[r²SCAN] Fe5O8 (space group C2/m, no. 12): density = 4.65 g/cm^3, cohesive energy (E_coh) = 5.11 eV per atom
[GGA-PBE] Na5LiO3 (space group Amm2, no. 38): density = 2.48 g/cm^3, formation energy ΔEcp relative to the most competing phases = 86 meV per atom, cohesive energy (E_coh) = 3.04 eV per atom
[r2SCAN+rVV10] NaAlSe2 (space group I-42d, no. 122): density = 3.37 g/cm^3, formation energy ΔEcp relative to the most competing phases = -54 meV per atom, cohesive energy (E_coh) = 3.78 eV per atom
[GGA-PBE] Lu2PtSn (space group Fm-3m, no. 225): density = 12.10 g/cm^3, formation energy ΔEcp relative to the most competing phases = 133 meV per atom, cohesive energy (E_coh) = 5.08 eV per atom, electronic DOS g(EF) = 0.40 per eV per atom
[GGA-PBE] TaMnNi2 (space group I4/mmm, no. 139): density = 11.50 g/cm^3, formation energy ΔEcp relative to the most competing phases = 94 meV per atom, cohesive energy (E_coh) = 5.59 eV per atom, electronic DOS g(EF) = 0.69 per eV per atom
[r²SCAN] Na11Lu5C2P2 (space group P-3m1): density = 3.43 g/cm^3, formation energy ΔEcp relative to the most competing phases = 48 meV per atom, cohesive energy (E_coh) = 3.22 eV per atom, electronic DOS g(EF) = 0.35 per eV per atom
[r²SCAN] BaY3H6 (space group P4mm, no. 99): density = 4.21 g/cm^3, formation energy ΔEcp relative to the most competing phases = 51 meV per atom, cohesive energy (E_coh) = 3.51 eV per atom, electronic DOS g(EF) = 0.29 per eV per atom
[r2SCAN+U] La2U2O9 (space group P-3m1): density = 7.55 g/cm^3, formation energy ΔEcp relative to the most competing phases = 246 meV per atom
[r2SCAN+rVV10] Hf4Sn3Te3S8 (space group P3, no. 143): density = 5.48 g/cm^3, formation energy ΔEcp relative to the most competing phases = 55 meV per atom, cohesive energy (E_coh) = 5.09 eV per atom
[r²SCAN] MgRuSb (space group P4/nmm, no. 129): density = 7.00 g/cm^3, formation energy ΔEcp relative to the most competing phases = -29 meV per atom, cohesive energy (E_coh) = 3.88 eV per atom, electronic DOS g(EF) = 0.61 per eV per atom
[r2SCAN+rVV10] TlYSe2 (space group R-3m, no. 166): density = 6.56 g/cm^3, cohesive energy (E_coh) = 4.63 eV per atom [measured: TlYSe2 (monoclinic): density 6.34 g/cm³ (X-ray)]
[r²SCAN] SrCuSF (space group Cmcm, no. 63): density = 4.19 g/cm^3, formation energy ΔEcp relative to the most competing phases = 88 meV per atom, cohesive energy (E_coh) = 4.60 eV per atom